crystal & theory & remark & theoretical gap without tail states [eV] \\
\hline
a-As–Te (16 at.% As and 84 at.% Te) & r2SCAN+D3 & a learned potential made the glass & 0.832 \\
a-Si–As–Te–Se (10 at.% Si, 6 at.% As, 62.2 at.% Te and 21.8 at.% Se) & HSE06 & a learned potential made the glass & 1.514 \\